Calculated properties

Q: What does DFT (LDA) give for trigonal platinum dibismuthide [P31m]?
A: The unit-cell volume is 226.2 Å³ and the number of formula units Z is 3.

Task: estimate the hybrid DFT (HSE06) result for rhombohedral NiCu$_3$PdSc [R3m].
Answer: unit cell volume (hexagonal axes, 18 atoms) 242.9 Å³

Q: What does DFT (r2SCAN) give for Tb2Sn2O7 [Fd-3m]?
A: The conventional cell volume is 1131 Å³ and the number of atoms in the cell is 88.

Q: What does DFT (r2SCAN) give for rhombohedral Pd$_4$MgO$_8$ [R$\bar{3}$m]?
A: The unit-cell volume (hexagonal axes, Z = 3) is 484.1 Å³ and the volume per atom is 12.41 Å³.

Q: What does DFT (r2SCAN) give for tetragonal Mn$_4$LiN$_4$ [I4/m]?
A: The unit cell volume is 187.7 Å³ and the number of atoms in the cell is 18.

Task: estimate the DFT (r2SCAN) result for EuScZn4 [Pmmm].
Answer: volume of the conventional unit cell 115.4 Å³, number of formula units Z 1 and volume per atom 19.24 Å³

Q: What does DFT (r2SCAN) give for cubic Mg$_6$Ba$_4$F$_{19}$ [I23]?
A: The cell volume V (58 atoms) is 846.2 Å³ and the volume per atom is 14.59 Å³.

Task: estimate the PET-MAD-S 1.6 (machine-learned potential) result for tetragonal AlYN$_2$ [P4/mmm].
Answer: unit-cell volume (Z = 1) 48.21 Å³

Q: What does PET-OMat-S (machine-learned potential) give for CuIn2GeO6 [P-6m2]?
A: The unit cell volume (Z = 1) is 121.1 Å³ and the volume per atom is 12.11 Å³.

Q: What does MACE-MPA-0 (machine-learned potential) give for hexagonal HfMnSi [P6$_3$/mmc]?
A: The cell volume V (Z = 2) is 92.49 Å³.

Task: estimate the DFT (r2SCAN) result for HfZrO$_4$ (HZO) [P2$_1$/m].
Answer: unit cell volume 139.6 Å³ and number of atoms in the cell 12

Q: What does SOGGA give for Sr3Se2Te [P-3m1]?
A: The unit cell volume (6 atoms) is 189.5 Å³.

Task: estimate the DFT (r2SCAN) result for tetragonal CrAsO$_4$ (chromium(III) arsenate) [I4$_1$md].
Answer: volume of the unit cell (24 atoms) 229.7 Å³

Q: What does DFT (r2SCAN) give for orthorhombic Ga$_3$NiSr [Cmcm]?
A: The volume of the conventional unit cell is 378.6 Å³ and the number of formula units Z is 4.

Q: What does r²SCAN+U give for monoclinic PtNi$_2$CuO$_5$ [P2/m]?
A: The unit cell volume (36 atoms) is 386.3 Å³.

Task: estimate the DFT (PBE) result for hcp zirconium.
Answer: conventional cell volume 46.54 Å³, number of atoms in the cell 2 and volume per atom 23.27 Å³

Task: estimate the PBEsol+D3(BJ) result for γ-nitrogen.
Answer: conventional cell volume (4 atoms) 82.13 Å³

Task: estimate the DFT (r2SCAN) result for tetragonal CuTiSiP [P4/nmm].
Answer: volume of the conventional unit cell 109.0 Å³, number of atoms in the cell 8 and volume per atom 13.63 Å³

Q: What does DFT (PBEsol) give for tetragonal InAu$_2$Sb [P4/mmm]?
A: The unit cell volume is 89.56 Å³ and the number of formula units Z is 1.

Q: What does TPSS give for rhombohedral LaKO$_2$ [R$\bar{3}$m]?
A: The conventional cell volume (hexagonal axes) is 226.3 Å³ and the number of atoms in the cell is 12.

Q: What does DFT (r2SCAN) give for tetragonal SnNi$_2$Zr$_2$ [P4$_2$/mnm]?
A: The conventional cell volume (20 atoms) is 340.6 Å³ and the volume per atom is 17.03 Å³.

Task: estimate the DFT (r2SCAN) result for Y2Sc2AlN5 [Immm].
Answer: unit-cell volume (20 atoms) 246.0 Å³

Task: estimate the DFT (PBEsol) result for trigonal AlBaP$_2$O$_8$ [P$\bar{3}$m1].
Answer: unit cell volume 161.2 Å³ and number of atoms in the cell 12

Q: What does DFT (PBE) give for zinc-blende niobium mononitride?
A: The cell volume V (8 atoms) is 107.3 Å³.